DFT results

1. B1 RbCl: DFT (PBEsol) calculated density 2.870 g/cc, ⟨dNN⟩ 3.270 Å, cell parameter a 6.541 Å, average distance from the Rb site to its 6 nearest neighbors 3.270 Å [expt.: density = 2.86 g/cm³, a = 6.56 Å (NaCl type (B1))]
2. Co₉Y₂Li₃O₁₈ (space group C2/m): DFT (r2SCAN) calculated density 5.45 g/cc, energy above the lowest-energy combination of other phases 7 meV per atom, cohesive energy 5.22 eV per atom
3. Ir₂KSi₂ (space group I4/mmm): DFT (r2SCAN) calculated density 8.60 g/cc, cohesive energy 5.44 eV per atom, total density of states (TDOS) at EF 0.40 per eV per atom
4. Cu₃Te₂ (space group P4mm): r²SCAN+rVV10 calculated density 7.70 g/cc, cohesive energy 3.52 eV per atom, total density of states (TDOS) at EF 0.34 per eV per atom